Simulation summary

formula & space group & system & method & wavenumber below which modes carry 50% of the heat in a polycrystal with 100 nm grains [1/cm] & wavenumber below which modes carry 90% of the heat in a polycrystal with 100 nm grains [1/cm] \\
\hline
Mg2CoV2O8 & Cmce & at 300 K & r2SCAN+U & 97 & 246 \\
trirutile MoCr$_{2}$O$_{6}$ & - & 300 K & r2SCAN+U & 135 & 305 \\